Simulation summary

* C16H14IN5 (P21): r2SCAN+rVV10 computed smallest same-k valence-to-conduction gap with SOC 3.76 eV
* Hg3AsSe4I (P63mc): r2SCAN+rVV10 computed smallest same-k valence-to-conduction gap with SOC 1.43 eV
* CaSn2O5 (P-1): r2SCAN computed smallest same-k valence-to-conduction gap with SOC 2.66 eV
* Li4RaB2N4 (C2/c): r2SCAN computed smallest same-k valence-to-conduction gap with SOC 3.57 eV
* KLi2BiCl6 (R-3): r2SCAN+rVV10 computed smallest same-k valence-to-conduction gap with SOC 3.39 eV